DFT results

- aluminum orthovanadate [C2/m], Ni-for-vanadium substitution (Ni_V): r²SCAN with HSE06 band edges (remark: further charges may be stable) trap level E_t − E_v (0/1−) 1.95 eV, trap depth E_c − E_t (0/1−) 1.92 eV, trap level E_t − E_v (1−/2−) 2.21 eV, trap depth E_c − E_t (1−/2−) 1.66 eV
- wurtzite beryllium monoxide, B-F pair (B_Be–F_O): r2SCAN (remark: B_Be–F_O(-3) can rearrange into a lower defect; B_Be–F_O(-4) can rearrange into a lower defect; B_Be–F_O(-4) may not be converged; B_Be–F_O can rearrange into a lower defect) trap level E_t − E_v (3−/4−) 7.95 eV
- BeCN2 [I-42d], Fe-for-Be substitution (Fe_Be): HSE06 trap level E_t − E_v (1+/0) 1.26 eV, trap depth E_c − E_t (1+/0) 4.54 eV, trap level E_t − E_v (0/1−) 4.41 eV, trap depth E_c − E_t (0/1−) 1.40 eV, trap level E_t − E_v (1−/2−) 5.22 eV, trap depth E_c − E_t (1−/2−) 0.58 eV
- Ru2Ge3 [Pbcn], Sb on Ge's site, site 8d at 0.07 0.22 0.96: r²SCAN with HSE06 band edges trap level E_t − E_v (1+/0) 0.86 eV, trap depth E_c − E_t (1+/0) 0.01 eV